At the r²SCAN level, Fe4ZnN [C2/c] shows a DOS at E<sub>F</sub> of 0.55 per eV per atom.